First-principles data

triclinic MgAs2F12 (P-1, no. 2) by r²SCAN+rVV10 → heat capacity C_v at 50 K 54 J/(mol K), heat capacity C_v at 100 K 122 J/(mol K), heat capacity C_v at 200 K 226 J/(mol K), heat capacity C_v at 298 K 285 J/(mol K), heat capacity C_v at 600 K 345 J/(mol K), heat capacity C_v at 1000 K 363 J/(mol K)
Ti3Al (P63/mmc) by r2SCAN → heat capacity C_v at 50 K 10.8 J/(mol K), heat capacity C_v at 100 K 44.4 J/(mol K), heat capacity C_v at 200 K 78.8 J/(mol K), heat capacity C_v at 298 K 89.6 J/(mol K), heat capacity C_v at 600 K 97.2 J/(mol K), heat capacity C_v at 1000 K 98.8 J/(mol K)
monoclinic AgGaSe2O8 (C2/m, no. 12) by r2SCAN → heat capacity C_v at 50 K 52 J/(mol K), heat capacity C_v at 100 K 109 J/(mol K), heat capacity C_v at 200 K 181 J/(mol K), heat capacity C_v at 298 K 221 J/(mol K), heat capacity C_v at 600 K 271 J/(mol K), heat capacity C_v at 1000 K 288 J/(mol K)
tetragonal Ru4FeSr10O20 (I4/m, no. 87) by r²SCAN+U → heat capacity C_v at 50 K 140 J/(mol K), heat capacity C_v at 100 K 368 J/(mol K), heat capacity C_v at 200 K 620 J/(mol K), heat capacity C_v at 298 K 728 J/(mol K), heat capacity C_v at 600 K 830 J/(mol K), heat capacity C_v at 1000 K 858 J/(mol K)
orthorhombic SnTe (Pnma, no. 62) by r²SCAN+rVV10 → heat capacity C_v at 50 K 30.6 J/(mol K), heat capacity C_v at 100 K 43.0 J/(mol K), heat capacity C_v at 200 K 48.0 J/(mol K), heat capacity C_v at 298 K 49.0 J/(mol K), heat capacity C_v at 600 K 49.6 J/(mol K), heat capacity C_v at 1000 K 49.8 J/(mol K); vs experiment: SnTe (NaCl type, Fm-3m): heat capacity 12 cal/(mol K) (300 K)
trigonal GeSiSe3 (P-31m, no. 162) by r²SCAN+rVV10 → heat capacity C_v at 50 K 45.5 J/(mol K), heat capacity C_v at 100 K 81.0 J/(mol K), heat capacity C_v at 200 K 106.5 J/(mol K), heat capacity C_v at 298 K 115.0 J/(mol K), heat capacity C_v at 600 K 122.0 J/(mol K), heat capacity C_v at 1000 K 123.5 J/(mol K)
Y(HCO2)3 (R3m) by r2SCAN → heat capacity C_v at 50 K 26 J/(mol K), heat capacity C_v at 100 K 84 J/(mol K), heat capacity C_v at 200 K 144 J/(mol K), heat capacity C_v at 298 K 173 J/(mol K), heat capacity C_v at 600 K 233 J/(mol K), heat capacity C_v at 1000 K 273 J/(mol K)
monoclinic HfS2 (P21/m, no. 11) by r2SCAN → heat capacity C_v at 50 K 15.9 J/(mol K), heat capacity C_v at 100 K 36.9 J/(mol K), heat capacity C_v at 200 K 60.0 J/(mol K), heat capacity C_v at 298 K 67.2 J/(mol K), heat capacity C_v at 600 K 72.9 J/(mol K), heat capacity C_v at 1000 K 74.1 J/(mol K)
trigonal Al2MgO4 (P3m1, no. 156) by r2SCAN → heat capacity C_v at 50 K 3.5 J/(mol K), heat capacity C_v at 100 K 22.4 J/(mol K), heat capacity C_v at 200 K 77.7 J/(mol K), heat capacity C_v at 298 K 114.8 J/(mol K), heat capacity C_v at 600 K 155.4 J/(mol K), heat capacity C_v at 1000 K 167.3 J/(mol K); vs experiment: Al2MgO4 (spinel, Fd-3m): heat capacity 120 J/(mol K) (293 K)
tetragonal Al2Zr3 (P42/mnm, no. 136) by r2SCAN → heat capacity C_v at 50 K 30.5 J/(mol K), heat capacity C_v at 100 K 70.5 J/(mol K), heat capacity C_v at 200 K 104.5 J/(mol K), heat capacity C_v at 298 K 114.5 J/(mol K), heat capacity C_v at 600 K 122.0 J/(mol K), heat capacity C_v at 1000 K 123.5 J/(mol K)
tetragonal HfSrN2 (P4/nmm, no. 129) by r2SCAN → heat capacity C_v at 50 K 20.4 J/(mol K), heat capacity C_v at 100 K 44.4 J/(mol K), heat capacity C_v at 200 K 68.4 J/(mol K), heat capacity C_v at 298 K 80.8 J/(mol K), heat capacity C_v at 600 K 93.6 J/(mol K), heat capacity C_v at 1000 K 97.6 J/(mol K)
orthorhombic AlSr3P3 (Pnma, no. 62) by r²SCAN+rVV10 → heat capacity C_v at 50 K 44.8 J/(mol K), heat capacity C_v at 100 K 100.8 J/(mol K), heat capacity C_v at 200 K 147.0 J/(mol K), heat capacity C_v at 298 K 161.0 J/(mol K), heat capacity C_v at 600 K 170.8 J/(mol K), heat capacity C_v at 1000 K 173.6 J/(mol K)